{"formula": "cubic LaNi2(111)/hexagonal WSe2(0001) interface", "xc": "r²SCAN+rVV10", "shortest distance across [Å]": 2.43, "interface dipole [eV]": -0.84}
{"formula": "orthorhombic CoPd2Te2(110)", "sg": "No. 72", "case": "terminated by Pd over Te", "xc": "r²SCAN", "surface energy [J/m²]": 0.86}
{"formula": "BaLa2WO7", "sg": "P21/c", "xc": "HSE06", "electronic permittivity": 4.30, "refractive index": 2.07, "birefringence": 0.037, "reflectance below the gap": 0.122, "electronic polarisability [Å³ per formula unit]": 20.2}
{"formula": "monoclinic Cu2P7", "sg": "No. 12", "case": "Si-for-P substitution (Si_P), 8j, frac. coords. 0.02 0.25 0.58", "xc": "r²SCAN with HSE06 band edges", "transition level above valence band (0/-1) [eV]": 0.04, "transition level below conduction band (0/-1) [eV]": 1.24}
{"formula": "rhombohedral Pd2HfO5", "sg": "No. 166", "xc": "r²SCAN", "net moment [μB per atom]": 0.00}
{"formula": "PbBeF6", "sg": "P-1", "xc": "r²SCAN", "density [g/cm³]": 5.22, "cohesive energy [eV/atom]": 4.07}
{"formula": "Ta3CuAl2", "sg": "Pm", "xc": "optB88-vdW", "density of states within about 0.2 eV of the Fermi level [states/eV per atom]": 0.574}
{"formula": "Sc4Pd3Ga", "sg": "R-3m", "xc": "r²SCAN", "states at the Fermi level per eV per atom of its element (Sc 3d)": 0.63, "states at the Fermi level per eV per atom of its element (Pd 4d)": 0.19, "states at the Fermi level per eV per atom of its element (Ga 4s)": 0.023, "states at the Fermi level per eV per atom of its element (Ga 4p)": 0.26}